V2Cr3Ge (P63/mmc, no. 194) / r²SCAN / Ge 4p electron count per atom (filled states): 3.1 / occupied Ge 4p band centre relative to EF: -4.20 eV
Sb2SeS2 (R-3m, no. 166) / r2SCAN+rVV10 / Sb 5s electron count per atom (filled states): 1.9 / mean energy of the filled antimony 5s states measured from the valence band edge: -8.41 eV / Sb 5p electron count per atom (filled states): 2.4 / Se 4p electron count per atom (filled states): 4.6 / mean energy of the filled selenium 4p states measured from the valence band edge: -2.89 eV / S 3p electron count per atom (filled states): 4.5
CaMgAl (Pmmn, no. 59) / r²SCAN / Al 3p electron count per atom (filled states): 3.5 / occupied Al 3p band centre relative to EF: -1.45 eV
LaNiBC (P4/nmm) / r²SCAN / B 2p electron count per atom (filled states): 2.6 / occupied B 2p band centre relative to EF: -4.21 eV / C 2p electron count per atom (filled states): 3.3 / occupied C 2p band centre relative to EF: -2.47 eV
Sr2ScPd4Ge3 (P-4m2, no. 115) / r²SCAN / Sc 3d electron count per atom (filled states): 1.8 / occupied Sc 3d band centre relative to EF: -2.22 eV / Pd 4d electron count per atom (filled states): 9.3 / occupied Pd 4d band centre relative to EF: -3.53 eV / Ge 4s electron count per atom (filled states): 1.5 / occupied Ge 4s band centre relative to EF: -8.79 eV
TlInS2-III (P63/mmc, no. 194) / r²SCAN / S 3p electron count per atom (filled states): 4.7 / mean energy of the filled sulfur 3p states measured from the valence band edge: -2.54 eV
Th3Ni4Si4 (Immm, no. 71) / r²SCAN / Si 3p electron count per atom (filled states): 2.9 / occupied Si 3p band centre relative to EF: -3.00 eV
Ti2PdPt (P4/mmm, no. 123) / r²SCAN / Ti 3d electron count per atom (filled states): 2.8 / occupied Ti 3d band centre relative to EF: -2.00 eV / Pd 4d electron count per atom (filled states): 9.2 / occupied Pd 4d band centre relative to EF: -3.93 eV / Pt 5d electron count per atom (filled states): 8.9 / occupied Pt 5d band centre relative to EF: -4.11 eV
AgPbBrCl2 (P21/m, no. 11) / r2SCAN+rVV10 / Ag 4d electron count per atom (filled states): 9.9 / mean energy of the filled silver 4d states measured from the valence band edge: -2.13 eV / Pb 6s electron count per atom (filled states): 2.0 / mean energy of the filled lead 6s states measured from the valence band edge: -6.38 eV / Pb 6p electron count per atom (filled states): 1.3 / Br 4p electron count per atom (filled states): 5.5
Tl3PbNi2F9 (P-3m1, no. 164) / r2SCAN+U / Pb 6p electron count per atom (filled states): 0.7 / mean energy of the filled lead 6p states measured from the valence band edge: -3.90 eV / Ni 3d electron count per atom (filled states): 8.1 / mean energy of the filled nickel 3d states measured from the valence band edge: -2.00 eV / F 2p electron count per atom (filled states): 5.7 / mean energy of the filled fluorine 2p states measured from the valence band edge: -2.92 eV
Nb6TeSe2 (C2/m) / r2SCAN+rVV10 / Nb 4d electron count per atom (filled states): 4.2 / occupied Nb 4d band centre relative to EF: -2.30 eV / Te 5s electron count per atom (filled states): 1.7 / occupied Te 5s band centre relative to EF: -12.26 eV / Te 5p electron count per atom (filled states): 4.2 / occupied Te 5p band centre relative to EF: -4.00 eV
Y4GeSe2S (P2/m, no. 10) / r²SCAN / Y 4d electron count per atom (filled states): 2.1 / Ge 4s electron count per atom (filled states): 1.3 / occupied Ge 4s band centre relative to EF: -8.70 eV / Ge 4p electron count per atom (filled states): 3.3 / occupied Ge 4p band centre relative to EF: -2.18 eV / Se 4p electron count per atom (filled states): 4.7
YCuGe (P63/mmc) / r²SCAN / Ge 4p electron count per atom (filled states): 3.5 / occupied Ge 4p band centre relative to EF: -2.78 eV
La3Cu4Si4 (Immm) / r²SCAN / Si 3p electron count per atom (filled states): 3.2 / occupied Si 3p band centre relative to EF: -2.36 eV
TiTaCAs (P-6m2, no. 187) / r²SCAN / Ti 3d electron count per atom (filled states): 2.9 / occupied Ti 3d band centre relative to EF: -2.75 eV / Ta 5d electron count per atom (filled states): 3.9 / C 2p electron count per atom (filled states): 3.4 / occupied C 2p band centre relative to EF: -4.22 eV / As 4s electron count per atom (filled states): 1.5
Y2Mg3Ni2 (C2/m, no. 12) / r²SCAN / Y 4d electron count per atom (filled states): 2.4 / occupied Y 4d band centre relative to EF: -1.84 eV / Ni 3d electron count per atom (filled states): 9.0 / occupied Ni 3d band centre relative to EF: -1.79 eV